Formula & Space group & Method & Remark & Result \\
\hline
Ga$_2$SbSe & #12 & PBEsol & - & volume of the unit cell (Z = 2) 172.5 Å³ \\
CdIn$_2$O$_6$Si & #187 & r2SCAN & - & volume of the unit cell (Z = 1) 126.7 Å³ \\
B$_2$CsNbO$_6$ & #31 & RPBE & - & volume of the unit cell 331.6 Å³; number of atoms in the cell 20 \\
GeSi$_3$ & #44 & PET-OMat-S (machine-learned potential) & - & volume of the unit cell (16 atoms) 338.4 Å³ \\
Hf$_2$Ru & #164 & PET-MAD-S 1.6 (machine-learned potential) & - & volume of the unit cell 109.7 Å³; number of atoms in the cell 6 \\
CuIn$_2$Se$_4$V & #5 & r2SCAN+rVV10 & - & volume of the unit cell (Z = 2) 401.9 Å³ \\
Al$_2$O$_7$Sn$_2$ & #15 & r2SCAN & - & volume of the unit cell 568.6 Å³; number of formula units Z 4; volume per atom 12.92 Å³ \\
ClOSc & #166 & r2SCAN+rVV10 & - & volume of the unit cell (hexagonal axes) 291.6 Å³; number of atoms in the cell 18 \\
Ge$_3$Sn & #160 & r2SCAN & - & volume of the unit cell (hexagonal axes) 619.8 Å³; number of atoms in the cell 24; volume per atom 25.83 Å³ \\
GaTe$_2$Y$_3$ & #12 & HSE06 & - & volume of the unit cell (Z = 4) 682.3 Å³ \\
GeK$_4$P$_4$S$_{12}$ & #15 & RPBE & it relaxed far from the starting structure & volume of the unit cell (Z = 4) 2898 Å³ \\
Co$_3$Ir$_3$W$_2$ & #38 & LDA & doubtful & volume of the unit cell (16 atoms) 202.9 Å³ \\
HfMo2O6 & P21/c & r2SCAN & - & volume of the unit cell 410.0 Å³; number of atoms in the cell 36; volume per atom 11.39 Å³ \\
COSe & #160 & vdW-DF3-opt1 & - & volume of the unit cell (hexagonal axes, Z = 3) 194.5 Å³; volume per atom 21.61 Å³ \\
GeK$_{10}$O$_{16}$P$_4$ & #1 & r2SCAN+rVV10 & - & volume of the unit cell (Z = 1) 512.1 Å³; volume per atom 16.52 Å³ \\
rock-salt InP & Fm-3m & MACE-MPA-0 (machine-learned potential) & - & volume of the unit cell (8 atoms) 168.8 Å³ \\
ZrV3N4 & Pm-3m & r2SCAN & - & volume of the unit cell 77.44 Å³; number of atoms in the cell 8; volume per atom 9.680 Å³ \\
Cs2GeI6 & Fm-3m & SevenNet-0 (machine-learned potential) & - & volume of the unit cell (Z = 4) 1636 Å³ \\
Zn3Ta2NbF18 & Immm & PBEsol & - & volume of the unit cell (48 atoms) 764.0 Å³ \\
Zr6PtSb2 & P-62m & r2SCAN & - & volume of the unit cell 198.2 Å³; number of formula units Z 1 \\
Au$_2$SbTe & #187 & WC & - & volume of the unit cell 95.34 Å³; number of formula units Z 1; volume per atom 23.84 Å³ \\
Ga$_6$InP$_4$Sb$_3$ & #8 & r2SCAN & - & volume of the unit cell (28 atoms) 682.1 Å³; volume per atom 24.36 Å³ \\
SiO(SeO3) & Pnma & r2SCAN+rVV10 & - & volume of the unit cell 351.8 Å³; number of formula units Z 4 \\
HfInRhRu & #216 & r2SCAN & - & volume of the unit cell 264.2 Å³; number of formula units Z 4; volume per atom 16.51 Å³ \\